First-principles data

rhombohedral La3MgSr3Te8 [R-3m, No. 166] was studied in r2SCAN+rVV10, where its energy above hull equals 70 meV/atom, its cohesive energy equals 4.45 eV/atom, its states at Fermi level equals 0.28 per eV per atom, its unenhanced Sommerfeld coefficient equals 9.8 mJ/(mol K²), its density equals 5.20 g/cm³ and its formation energy with spin-orbit coupling equals -1.749 eV/atom.

Within PBEsol+DMFT, hexagonal LuTiZr6 [P-6m2, No. 187] is found to have an electronic heat capacity coefficient γ of 14.680 mJ/(mol K²).

monoclinic AgCa8Sn2 [C2/m, No. 12] was studied in r2SCAN, where its energy above hull equals 51 meV/atom, its cohesive energy equals 2.80 eV/atom, its states at Fermi level equals 0.49 per eV per atom, its unenhanced Sommerfeld coefficient equals 12.8 mJ/(mol K²), its density equals 3.09 g/cm³ and its formation energy with spin-orbit coupling equals -0.432 eV/atom.

Within r2SCAN, orthorhombic Pt2Zr [Pnma, No. 62] is found to have an energy above hull of 60 meV/atom, a cohesive energy of 6.78 eV/atom, a states at Fermi level of 0.30 per eV per atom, an unenhanced Sommerfeld coefficient of 2.10 mJ/(mol K²), a density of 15.55 g/cm³ and a formation energy with spin-orbit coupling of -1.068 eV/atom.